At the r2SCAN+rVV10 level, CaAgSn2Se4 (P2/m) shows a ΔE_hull of 72 meV atom⁻¹, a cohesive energy (E_coh) of 3.70 eV per atom, a DOS(EF) of 0.22 per eV per atom, an unrenormalized Sommerfeld coefficient γ0 of 4.24 mJ/(mol K²), a calculated density of 5.87 g/cm^3 and an E_form (SOC) of -0.803 eV per atom.
At the PBEsol+DMFT level, D022 niobium trialuminide (NbAl3) (I4/mmm) (-1.6% biaxial strain in the (110) plane) shows a γ of 1.536 mJ/(mol K²).
At the PBEsol+DMFT level, PdAu3Sn6 (P3m1) shows a γ of 8.95 mJ/(mol K²).
At the r2SCAN+U level, Ca3MgMnO6 (R-3c) shows an isochoric molar heat capacity at 50 K of 16 J/(mol K), an isochoric molar heat capacity at 100 K of 76 J/(mol K), an isochoric molar heat capacity at 200 K of 168 J/(mol K), an isochoric molar heat capacity at 298 K of 214 J/(mol K), an isochoric molar heat capacity at 600 K of 256 J/(mol K) and an isochoric molar heat capacity at 1000 K of 267 J/(mol K).
At the PBEsol+DMFT level, triiron boride (Fe3B) (Pnma) (+1% uniaxial strain along [001]) shows a γ of 45.08 mJ/(mol K²).
According to DFT-r2SCAN, ZrPdZnAl (F-43m) has a ΔE_hull of 73 meV atom⁻¹, a cohesive energy (E_coh) of 4.31 eV per atom, a DOS(EF) of 0.32 per eV per atom, an unrenormalized Sommerfeld coefficient γ0 of 3.04 mJ/(mol K²) and a calculated density of 7.34 g/cm^3.
At the DFT-r2SCAN level, YScPtAg (P4mm) shows a ΔE_hull of 56 meV atom⁻¹, a cohesive energy (E_coh) of 4.97 eV per atom, a DOS(EF) of 0.76 per eV per atom, an unrenormalized Sommerfeld coefficient γ0 of 7.12 mJ/(mol K²), a calculated density of 8.81 g/cm^3 and an E_form (SOC) of -0.789 eV per atom.
According to DFT (LDA), Y2SbAs (P4/mmm) has an average linear thermal expansion coefficient at room temperature of 10.20 ppm/K, an average Grüneisen parameter at room temperature of 1.518, an isobaric heat capacity Cp at room temperature of 96.92 J/(mol K) and an entropy at 298.15 K of 144.88 J/(mol K).
According to DFT-r2SCAN, SmRh2Ge2 (I4/mmm) has a ΔE_hull of 0.0 meV atom⁻¹, a DOS(EF) of 0.52 per eV per atom, an unrenormalized Sommerfeld coefficient γ0 of 6.10 mJ/(mol K²) and a calculated density of 9.38 g/cm^3.
According to PET-OMAD-S (machine-learned potential), CuSi2P3 (Imm2) has a lowest optical phonon frequency at Γ (imaginary shown as negative) of 102.8 1/cm, an average linear thermal expansion coefficient at room temperature of 4.551 ppm/K, an average Grüneisen parameter at room temperature of 0.715, an isobaric heat capacity Cp at room temperature of 124.38 J/(mol K) and an entropy at 298.15 K of 134.52 J/(mol K).
According to DFT-PBEsol, NbRhSn (F-43m) has a lowest optical phonon frequency at Γ (imaginary shown as negative) of 189.6 1/cm, an average linear thermal expansion coefficient at room temperature of 6.373 ppm/K, an average Grüneisen parameter at room temperature of 1.640, an isobaric heat capacity Cp at room temperature of 70.86 J/(mol K) and an entropy at 298.15 K of 94.41 J/(mol K).
At the r2SCAN, harmonic level, Y16SiC7S8 (P-1) shows a high-to-low edge ratio of the lowest-lying vibrational band gap at the r2SCAN level (1 if no gap opens) of 1, an E_ZPE (r2SCAN) of 44.0 meV atom⁻¹ and a S_vib(298 K, r2SCAN) of 832 J/(mol K).